Sr$_{3}$B$_{2}$S$_{6}$ [No. 15] / DFT (r2SCAN) / highest polar longitudinal frequency 888 cm-1
MnP-type IrSi [Pnma], (010) surface, 4.9 Å film / DFT (PBEsol) / surface energy 2.23 J/m²
Mg2CdZnTe4 [I-4] / DFT (r2SCAN) / formation energy -0.80 eV per atom
Fe$_{6}$GaGe [No. 187] / DFT (r2SCAN) / width of hyperbolic range 0.00 eV / mean interband ε2 from 800 to 2500 nm 36
BaIn$_{4}$Te$_{7}$ [No. 31], (100) slab / DFT (r2SCAN) (remark: perhaps lowered by a distortion) / surface energy 0.30 J/m²
Sr2YFe2AlO7 [Ima2] / r2SCAN+U / volume 13.4 Å³ per atom
Ca$_{3}$Mg$_{7}$In$_{4}$ [No. 12] / DFT (r2SCAN) / elastic constant (C44) 35.4 GPa / elastic constant (C55) 11.1 GPa / elastic constant (C66) 27.3 GPa / elastic constant (C15) -9.8 GPa / elastic constant (C25) 2.3 GPa / elastic constant (C35) 2.2 GPa
rutile-type CrO$_{2}$ / DFT (PBEsol) / spin moment of Cr 1.70 μB